- orthorhombic perovskite CaKF₃, Nd_Ca center: HSE (remark: 4f levels left out) (0/1+) donor level above the valence band 8.26 eV, (0/1+) donor level below the conduction band 0.70 eV, (1−/0) acceptor level above the valence band 8.62 eV, (1−/0) acceptor level below the conduction band 0.35 eV
- rhombohedral Na₃Sc₃PuS₈ (sodium scandium plutonium sulfide) (space group R3̄m): r²SCAN principal component of the electric field gradient at the sodium site -0.27 ×10²¹ V/m², Na quadrupolar asymmetry parameter ηQ 0.37, absolute value of the nuclear quadrupole coupling constant of sodium 0.686 MHz, highest ν_NQR(Na) 0.351 MHz, principal component of the electric field gradient at the scandium site 0.72 ×10²¹ V/m², Sc quadrupolar asymmetry parameter ηQ 0.04
- monoclinic Y₂MnPdO₆ (yttrium manganese palladium oxide) (space group P2₁/c): r2SCAN+U electron effective mass at 2° from the normal to the ab plane 2.7 m_0, me* perpendicular to that axis 0.89 m_0
- Sr11Ru4O24 (space group I41/a): r²SCAN net magnetization 0.00 μB per atom
- hexagonal ScCr₂B₆ (scandium chromium boride) (space group P6/mmm): r²SCAN color coordinate L* 76, CIE 1976 a* coordinate -2, yellowness (b*) 3, CIELAB chroma C* 3
- trigonal CV₂ (space group P3̄m1), under uniaxial strain of -2.4% in the [112̄0] direction: r²SCAN calculated band gap Eg 0.00 eV; vs lab value: unstrained VC0.5 (alloy, orthorhombic, Pbcn): band gap = 0 eV (a metal, no gap)
- rhombohedral Fr₄ZnSb₂ (francium zinc antimonide) (space group R3̄m): r2SCAN+rVV10 minimum Zn–Sb interatomic distance 2.47 Å, minimum Fr–Sb interatomic distance 3.87 Å, minimum Fr–Zn interatomic distance 3.92 Å
- film of cubic hafnium nitride (100) on tetragonal BST50(100) [perovskite (110)]: r2SCAN+rVV10 (remark: this method failed a lab check: work of separation) work of separation 1.96 J/m²
- monoclinic Ba₃AgI₂ (barium silver iodide) (space group C2/m): r2SCAN+rVV10 n(Ag 4d) per atom summed over filled states 9.9, Ag 4d-band center vs. EF (occupied states) -4.95 eV, n(Ba 5p) per atom summed over filled states 6.0, Ba 5p-band center vs. EF (occupied states) -14.76 eV, n(I 5p) per atom summed over filled states 5.7, I 5p-band center vs. EF (occupied states) -5.26 eV
- orthorhombic Ti₃MoIr₂ intermetallic (space group Cmmm), +1% equibiaxial strain in (001), other strain components zero: GGA-PBEsol lowest optical-branch frequency at the BZ center (negative for an imaginary mode) 108.4 cm-1
- rhombohedral Y₈SbP₃Te₄ (space group R3̄m): r2SCAN+rVV10 bulk elastic modulus 74 GPa
- monoclinic Cd₂K₂OSe₂ (space group C2/m): r2SCAN+rVV10 E above hull 31 meV atom⁻¹, cohesive energy Ec 3.01 eV per atom, ρ 4.59 g/cm³
- tetragonal GaGeV₈S₁₆ (space group P4̄m2): r²SCAN bulk elastic modulus 72 GPa
- trigonal TiSrTeO₆ (space group P312), evaluated at temperature T = 300 K: r²SCAN force from third-order IFCs as % of that from second-order IFCs at classical thermal displacements 14, percent 4-phonon contribution to τ⁻¹ of heat-carrying phonons 5, Wigner coherence term as a percentage of total κL 3
- orthorhombic Pd₃AuSn₂ intermetallic (space group Pmc2₁): r²SCAN imaginary part of the interband dielectric function at 0.5 eV 66, imaginary part of the interband dielectric function at 0.75 eV 40, imaginary part of the interband dielectric function at 1 eV 30, imaginary part of the interband dielectric function at 1.25 eV 23, imaginary part of the interband dielectric function at 1.5 eV 18, imaginary part of the interband dielectric function at 2 eV 13
- junction between InₓGa₁₋ₓN (x = 0.125) and InₓAl₁₋ₓN (x = 0.375) on GaN(0001): HSE06 + spin-orbit coupling calculated band gap of the first layer 2.746 eV, calculated band gap of the second layer 2.795 eV
- tetragonal HgAl₂Te₄ (mercury aluminum telluride) (space group I4̄): r2SCAN+rVV10 and r2SCAN (remark: signs depend on the cell's orientation) e14 0.20 C m⁻², e15 -0.05 C m⁻², e31 -0.01 C m⁻², e36 0.14 C m⁻²
- zirconium disulfide monolayer supported on titanium nitride (100): r2SCAN+rVV10 with HSE06 band edges (remark: this method failed a lab check: a barrier's change between two contacts, against spectra) Schottky barrier Φn 0.288 eV, Schottky barrier Φp 1.70 eV
- orthorhombic LaGaSe₂ (lanthanum gallium selenide) (space group Pmc2₁): r2SCAN+rVV10 shifted to the HSE06 gap refractive index at 589 nm for light polarized along a 4.70, n (E ∥ b, λ = 589 nm) 4.00, refractive index for 589 nm light polarised parallel to the c-axis 3.91
- trigonal ordered Hf₀.₇₅Zr₀.₂₅Zn₂ (space group P3m1): r²SCAN principal component of the electric field gradient at the zirconium site 0.66 ×10²¹ V/m², Zr quadrupolar asymmetry parameter ηQ 0.00, absolute value of the nuclear quadrupole coupling constant of zirconium 2.80 MHz, highest ν_NQR(Zr) 0.840 MHz
- orthorhombic SrAl₂P₂O₈F₂ (space group P2₁2₁2₁), evaluated at temperature T = 600 K: r²SCAN single-grain lattice thermal conductivity κl (a axis, 100 nm grain) 2.7 W/(m·K), phonon thermal conductivity in the b direction inside one 100 nm grain 1.5 W/(m·K), grain-interior phonon thermal conductivity parallel to c at 100 nm grain size 1.5 W/(m·K)
- monoclinic Ba₃CuPtO₆ (barium copper platinum oxide) (space group C2/c): r²SCAN rms displacement of Ba along the a axis at 298 K 0.082 Å, r.m.s. amplitude of vibration of barium parallel to the b axis at 298 K 0.084 Å, Ba c-axis RMS displacement at 298 K 0.079 Å, rms displacement of Cu along the a axis at 298 K 0.073 Å, r.m.s. amplitude of vibration of copper parallel to the b axis at 298 K 0.090 Å, Cu c-axis RMS displacement at 298 K 0.072 Å
- tetragonal TiPbO₃, Tiᵢ center: r2SCAN with HSE06 band edges unpaired electron count at charge +4 0.00, unpaired electron count at charge +3 1, unpaired electron count at charge +2 0.00, unpaired electron count at charge +1 3, unpaired electron count at charge 0 0.00
- tetragonal Cs₂PdBr₄ (cesium palladium bromide) (space group P4/mmm): r2SCAN+rVV10 calculated direct band gap 1.64 eV
- trigonal CdRbAsCl₆ (space group P312): r2SCAN+rVV10 shifted to the HSE06 gap direct absorption edge (α = 1 μm⁻¹) 4.50 eV, calculated absorption edge offset above Eg 0.03 eV, direct absorption edge (α = 10 μm⁻¹) 4.56 eV, direct absorption coefficient at 589 nm 0.00 per μm, theoretical maximum power conversion efficiency of a 0.5 μm thick solar cell from direct absorption 0.0 %
- W2SeS3 (space group Pm): r2SCAN+rVV10 electron band mass 0.61 m_0
- tetragonal ordered BeSn₀.₅Si₀.₅P₂ (space group I4̄): GGA-PBEsol lowest optical-branch frequency at the BZ center (negative for an imaginary mode) 127.5 cm-1
- tetragonal LaBaS₂H (space group P4/nmm), using the BaLaS₂F cell parameters: HSE calculated minimum direct band gap 1.000 eV
- tetragonal Bi₂NiO₆ (bismuth nickel oxide) (space group P4₂/mnm): r2SCAN+U one-dimensional r.m.s. amplitude of vibration of bismuth atoms at 298 K 0.061 Å, one-dimensional r.m.s. amplitude of vibration of nickel atoms at 298 K 0.068 Å, one-dimensional r.m.s. amplitude of vibration of oxygen atoms at 298 K 0.090 Å
- monoclinic BaC₂ (barium carbide) (space group C2/c): GGA-PBEsol average volume per atom 22.5 Å³ per atom
- LaPdAl4Ge2 (space group R-3m): r²SCAN n(Al 3p) per atom summed over filled states 2.0, Al 3p-band center vs. EF (occupied states) -3.81 eV, n(Ge 4s) per atom summed over filled states 1.3, Ge 4s-band center vs. EF (occupied states) -8.79 eV, n(Ge 4p) per atom summed over filled states 3.1, Ge 4p-band center vs. EF (occupied states) -2.84 eV
- Pd2SnGe (space group Pmn21): r²SCAN imaginary part of the interband dielectric function at 3 eV 13, imaginary part of the interband dielectric function at 5 eV 8.4